DFT results

We ran r2SCAN on intermetallic Ta<sub>2</sub>CrMn [Fm-3m] and found that its states at Fermi level with spin-orbit coupling is 0.58 per eV per atom and its cohesive energy with spin-orbit coupling is 5.47 eV/atom. We ran r2SCAN on intermetallic Au<sub>3</sub>Ga<sub>2</sub>Bi [Pmmn] and found that its states at Fermi level with spin-orbit coupling is 0.31 per eV per atom. When intermetallic ScRh<sub>2</sub>Sn<sub>2</sub> [Pmmn] is calculated with r2SCAN, the states at Fermi level with spin-orbit coupling is 0.31 per eV per atom. We ran r2SCAN on BNSn<sub>2</sub>Ti<sub>4</sub> [P-3m1] and found that its states at Fermi level with spin-orbit coupling is 0.44 per eV per atom. We ran r2SCAN on intermetallic SrSc<sub>2</sub>Ir<sub>9</sub> [R-3m] and found that its states at Fermi level with spin-orbit coupling is 0.96 per eV per atom. When Ca<sub>3</sub>IrIn<sub>3</sub>Ge<sub>2</sub> (calcium iridium indium germanide) [P-62m] is calculated with r2SCAN, the states at Fermi level with spin-orbit coupling is 0.66 per eV per atom. We ran r2SCAN on intermetallic Y<sub>2</sub>PtAl<sub>3</sub> [R-3m] and found that its states at Fermi level with spin-orbit coupling is 0.52 per eV per atom and its cohesive energy with spin-orbit coupling is 4.87 eV/atom. When Ca<sub>3</sub>IrGe<sub>3</sub> (calcium iridium germanide) [Cmcm] is calculated with r2SCAN, the states at Fermi level with spin-orbit coupling is 0.42 per eV per atom. We ran r2SCAN on Li<sub>2</sub>Au<sub>2</sub>GaGe (lithium gold gallium germanide) [P-6m2] and found that its states at Fermi level with spin-orbit coupling is 0.25 per eV per atom. We ran r2SCAN on intermetallic La<sub>5</sub>Sn [C2/m] and found that its states at Fermi level with spin-orbit coupling is 1.24 per eV per atom. We ran r2SCAN on LaNNi<sub>2</sub>Sb [Cmcm] and found that its states at Fermi level with spin-orbit coupling is 0.68 per eV per atom. We ran r2SCAN+rVV10 on In<sub>2</sub>Po<sub>4</sub>Ra [I422] and found that its states at Fermi level with spin-orbit coupling is 0.003 per eV per atom. When intermetallic MnPd<sub>3</sub>Au<sub>2</sub> [Cmmm] is calculated with r2SCAN, the states at Fermi level with spin-orbit coupling is 0.33 per eV per atom. When intermetallic Sc<sub>3</sub>Pd<sub>3</sub>In<sub>2</sub>Sn [Amm2] is calculated with r2SCAN, the states at Fermi level with spin-orbit coupling is 0.45 per eV per atom. We ran r2SCAN on Ni<sub>9</sub>AlSb<sub>2</sub> (nickel aluminum antimonide) [P4/mmm] and found that its states at Fermi level with spin-orbit coupling is 0.38 per eV per atom. We ran r2SCAN+rVV10 on La4Bi2SbTe [P2/m] and found that its states at Fermi level with spin-orbit coupling is 0.31 per eV per atom. When SrAuP [P-6m2] is calculated with r2SCAN, the states at Fermi level with spin-orbit coupling is 0.11 per eV per atom. When ScAu2Sn [Fm-3m] is calculated with r2SCAN, the states at Fermi level with spin-orbit coupling is 0.34 per eV per atom. When V<sub>4</sub>W<sub>2</sub>Al<sub>3</sub>C<sub>3</sub> (vanadium tungsten aluminum carbide) [C2/c] is calculated with r2SCAN, the states at Fermi level with spin-orbit coupling is 0.43 per eV per atom and the cohesive energy with spin-orbit coupling is 6.03 eV/atom. When C<sub>3</sub>S<sub>3</sub>Ta<sub>2</sub>V<sub>4</sub> [C2/c] is calculated with r2SCAN, the states at Fermi level with spin-orbit coupling is 0.52 per eV per atom and the cohesive energy with spin-orbit coupling is 6.29 eV/atom. When CCo<sub>2</sub>SiTh [Cmcm] is calculated with r2SCAN, the states at Fermi level with spin-orbit coupling is 0.54 per eV per atom. We ran r2SCAN on Sr<sub>2</sub>TaO<sub>4</sub> (strontium tantalum oxide) [I4/mmm] and found that its states at Fermi level with spin-orbit coupling is 0.26 per eV per atom. When EuPt<sub>2</sub>Si<sub>2</sub> (europium platinum silicide) [I4/mmm] is calculated with r2SCAN, the states at Fermi level with spin-orbit coupling is 0.78 per eV per atom. We ran r2SCAN on intermetallic TaNiRuPd [Pmmm] and found that its states at Fermi level with spin-orbit coupling is 0.53 per eV per atom.